formula; space group; method; remark; result
C15 Fe₂Y; No. 227; r2SCAN; -; net moment per formula unit 3.65 μB
BiFeSbTe₄; No. 160; rev-vdW-DF2; another spin order may be lower; magnetic moment 3.78 μB/formula unit
NaTlMnO2; P21/c; r2SCAN; -; net magnetic moment 0.00 μB per formula unit
Au₂AsP₂; No. 12; r2SCAN; -; total spin moment 0.00 μB/formula unit